Simulation summary

* LiGaS2 in P3m1: DFT-LDA cell volume 76.71 Å³, number of formula units Z 1, volume per atom 19.18 Å³
* cubic calcium metasilicate perovskite in Pm-3m: rigid-ion Morse (force field) cell volume (5 atoms) 48.31 Å³, volume per atom 9.662 Å³
* hexagonal ordered VRhGa0.5Al0.5 in P-6m2: HSE06 hybrid DFT cell volume (6 atoms) 81.21 Å³
* tetragonal MgZrCoRh in P-42m: r2SCAN+rVV10 cell volume 244.1 Å³, number of atoms in the cell 16
* monoclinic Tl3BiTe in P21/m: r2SCAN+rVV10 cell volume 338.9 Å³, number of formula units Z 2
* W2ZrSi2 in I4/mmm: SevenNet-l3i5 (machine-learned potential) cell volume 172.8 Å³, number of atoms in the cell 10, volume per atom 17.28 Å³
* rhombohedral HgZn4S2Te3 in R3m: r2SCAN meta-GGA cell volume (hexagonal axes) 782.2 Å³, number of formula units Z 3, volume per atom 26.07 Å³
* orthorhombic Ge2Si in Imma: DFT (PBEsol) (remark: doubtful: it relaxed to a cell whose proportions differ from the given one's by over 8%) cell volume 261.4 Å³, number of formula units Z 4, volume per atom 21.78 Å³
* trigonal Zr5Cd2PbB8 in P3m1: r2SCAN meta-GGA cell volume 216.2 Å³, number of formula units Z 1, volume per atom 13.51 Å³
* trigonal Zr2TiSe3Te3 in P3m1: rev-vdW-DF2 cell volume 237.1 Å³, number of atoms in the cell 9, volume per atom 26.35 Å³
* monoclinic calcium pyroantimonate (Ca2Sb2O7) in C2/m: DFT-LDA cell volume 348.3 Å³, number of atoms in the cell 22, volume per atom 15.83 Å³
* cubic Pb2Lu2O7 in Fd-3m: r2SCAN meta-GGA cell volume (Z = 8) 1177 Å³
* rhombohedral CdZn3Se3Te in R3m: DFT (PBEsol) cell volume (hexagonal axes) 602.4 Å³, number of formula units Z 3, volume per atom 25.10 Å³
* monoclinic KLa2NbO6 in C2/m: HSE06 hybrid DFT cell volume 630.0 Å³, number of formula units Z 4, volume per atom 15.75 Å³
* CeIr2Ge2 in P4/nmm: DFT (PBEsol) cell volume 177.9 Å³, number of formula units Z 2
* rock-salt AgBr in Fm-3m: r2SCAN+rVV10 cell volume (Z = 4) 188.6 Å³